Simulation summary

According to r²SCAN, CsGa(SeO4)2 (C2/m) has a 4p-projected electron count per Se site in the occupied bands of 1.4, a band center ε_4p − E_VBM of occupied Se states of -5.33 eV, a 2p-projected electron count per O site in the occupied bands of 4.9 and a band center ε_2p − E_VBM of occupied O states of -2.20 eV.
At the r2SCAN+rVV10 level, a film of NdSe (100) on TaBO4 (110) (remark: this method failed a lab check: work of separation) shows a work of interfacial separation of 1.32 J/m².
At the r²SCAN level, MnFe (P4/nmm) shows a main component V_zz of the EFG tensor at Mn of 0.02 ×10²¹ V/m², a main component V_zz of the EFG tensor at Fe of -0.45 ×10²¹ V/m² and a Fe quadrupolar asymmetry parameter η_Q of 0.00.
According to r²SCAN, La2PuS3 (P-3m1) has a shortest Pu–S distance of 2.85 Å and a shortest La–S distance of 2.94 Å.
At the r²SCAN level, the Mössbauer signal from 151Eu nuclei in EuZn2Sn2 (P21/m) shows a Eu Mössbauer isomer shift with respect to EuF3 of -12.4 mm/s, an eQV_zz(Eu) of 3.69 mm/s, a main component V_zz of the EFG tensor at Eu of 2.94 ×10²¹ V/m² and a Eu quadrupolar asymmetry parameter η_Q of 0.35.
At the r2SCAN+rVV10 level, Ba6RhO2 (C2/m) shows an avg. Bader vol. (Ba) of 50.4 Å3, an avg. Bader vol. (Rh) of 43.5 Å3 and an avg. Bader vol. (O) of 20.9 Å3.
At the r²SCAN level, MnFeB2 (Pmc21) shows a volume of 8.3 Å3/atom.
At the SevenNet-l3i5+D3(BJ) (machine-learned potential) level, the (010) facet of Ag2HgSnS3Te (Cm) (film 4.1 angstroms in thickness) shows a surface energy of 0.51 J/m².
According to MN15-L, InGaNSb (R3m) has an average DOS within approximately ±0.2 eV of the Fermi level of 0.353 states/eV per atom.
According to HSE, Co2FeSe4 (C2/m) has a calculated direct gap E_g^dir of 0.74 eV.
At the GGA-PBEsol level, YSnSbO6 (P-31m) shows an enthalpy of formation of -2.22 eV atom⁻¹.
At the r2SCAN+rVV10 with HSE06 band edges level, Te on In's site in AgInTe2 (I-42d) shows a N_unpaired (q = +1) of 0.00, a N_unpaired (q = 0) of 1 and a N_unpaired (q = -1) of 0.00.
According to r2SCAN+rVV10, Rb2CdSiSe4 (I-42m) has an enthalpy of formation of -1.03 eV atom⁻¹.
At the r2SCAN+rVV10 level, C24H20Cd2Cl2N12O2 (P-1) shows an elastic modulus c11 of 20.5 GPa, an elastic modulus c12 of 8.0 GPa, an elastic modulus c13 of 8.2 GPa, an elastic modulus c22 of 24.6 GPa, an elastic modulus c23 of 9.7 GPa and an elastic modulus c33 of 18.9 GPa.
According to vdW-DF3-opt2, Zr2Co2Cu (Immm) has a volume of 15.1 Å3/atom.
According to r²SCAN, Hf4Fe2In5 (P2/m) has an elastic modulus c11 of 161 GPa, an elastic modulus c12 of 63.5 GPa, an elastic modulus c13 of 59.4 GPa, an elastic modulus c22 of 166 GPa, an elastic modulus c23 of 64.2 GPa and an elastic modulus c33 of 193 GPa.
According to r²SCAN, Ti2Ni2Ir2ZnAl (P-4m2) has an intensity reflection coefficient at 450 nm of 52 %, an intensity reflection coefficient at 550 nm of 53 %, an intensity reflection coefficient at 633 nm of 53 % and an intensity reflection coefficient at 650 nm of 54 %.
At the r²SCAN level, barite-type BaSeO4 shows a bandgap pressure coefficient α_P of 45.2 meV/GPa, a calculated band gap volume deformation potential of -2.32 eV, a calculated dE_g^dir/d ln V of -2.03 eV and a bulk modulus of elasticity of 51.3 GPa.
At the r2SCAN+rVV10 with HSE06 band edges level, a Ni atom occupying an Ag lattice site (Ni_Ag) in CsAg5Te3 (P42/mnm) (lattice site 8i, frac. coords [0.01, 0.4, 0]) shows a N_unpaired (q = +1) of 2 and a N_unpaired (q = 0) of 1.
At the HSE06 + SOC level, CdZnTeSe (I212121) shows an intrinsic carrier conc. (T = 900 K) of 2.5e+15 per cm³.
According to r2SCAN+rVV10, KZnPdCl6 (C2) has an enthalpy of formation of -1.26 eV atom⁻¹.
According to r²SCAN, Mg6RhIr (Pmm2) has a calculated bandgap of 0.00 eV.
According to r2SCAN+rVV10, ordered Ba0.25Ca0.75Se (P4/mmm) (at a temperature of 300 K) has a wavenumber below which modes carry 50% of the heat in a polycrystal with 100 nm grains of 76 cm^-1 and a wavenumber below which modes carry 90% of the heat in a polycrystal with 100 nm grains of 114 cm^-1.
According to r2SCAN + SOC, conduction-band electrons in double perovskite Ba2YBiO6 (Fm-3m) has a Seebeck coefficient (1e+18 cm⁻³ doping, 600 K) of -610 μV/K, a Seebeck coefficient (1e+19 cm⁻³ doping, 600 K) of -412 μV/K, a Seebeck coefficient (1e+20 cm⁻³ doping, 600 K) of -222 μV/K and a Seebeck coefficient (1e+21 cm⁻³ doping, 600 K) of -75 μV/K.
According to HSE06, intrinsic part, bands filled at 300 K, Bi4Te (P-3m1) has a σ_SH (HSE06) of 768 ħ/e S/cm and a HSE06 intrinsic SHC for a spin current polarized along its flow direction of 232 ħ/e S/cm.
According to r²SCAN, delafossite-type CuNbN2 has a m_e* (DOS) of 0.92 m0, a conduction band effective density of states N_c at 300 K of 2.2e+19 per cm³, a splitting between the lowest and second-lowest conduction bands of 2.17 eV, a valence-band hole effective mass of 0.32 m0, a hole density-of-states effective mass of 0.51 m0 and an effective density of states for holes at T = 300 K of 9.2e+18 per cm³.
At the HSE level, TaRuAs (Pnma) shows a calculated electronic band gap E_g with SOC included of 0.00 eV.
At the r2SCAN + SOC level, hole transport in Bi2SiO5 (C2/c) (remark: The holes are so heavy that they may hop rather than move in bands, which the calculation assumes) shows a Seebeck coefficient (1e+18 cm⁻³ doping, 600 K) of 793 μV/K, a Seebeck coefficient (1e+19 cm⁻³ doping, 600 K) of 594 μV/K, a Seebeck coefficient (1e+20 cm⁻³ doping, 600 K) of 396 μV/K and a Seebeck coefficient (1e+21 cm⁻³ doping, 600 K) of 197 μV/K.
According to r²SCAN, CoInAs (Pmn21) has a plasma frequency of 3.05 eV, a Fermi-surface rms average of v_F of 3.98 ×10⁵ m/s, a figure of merit ρ_0λ of 25.7 ×10⁻¹⁶ Ω m², a minimum plasma energy ħω_p of 1.68 eV, a max. plasma freq. of 4.59 eV and a ρλ product along the best axis of 13.2 ×10⁻¹⁶ Ω m².
At the r2SCAN+rVV10 shifted to the HSE06 gap level, Cs2PdICl3 (Amm2) shows a calculated onset energy in excess of the band gap E_g of 0.62 eV, an optical absorption edge at 10 μm⁻¹ (direct transitions only) of 3.45 eV, a direct absorption coefficient at 589 nm of 0.00 per μm and a theoretical maximum power conversion efficiency of a 0.5 μm thick solar cell from direct absorption of 3.0 %.
At the r²SCAN level, Zr4CoPt (I422) (remark: metallic, and in good metals electrons carry most of the heat) shows a ratio of bulk modulus to shear modulus of 5.41, a speed of sound (longitudinal) of 4.19 km/s, a shear wave velocity of 1.61 km/s, an average sound velocity of 1.83 km/s, a T_D of 203 K and a minimum lattice thermal conductivity of 0.57 W/m-K.
At the r²SCAN level, LaHfNi2Al4 (Amm2) shows a shortest Ni–Al distance of 2.41 Å, a shortest Hf–Ni distance of 2.66 Å and a shortest La–Ni distance of 2.77 Å.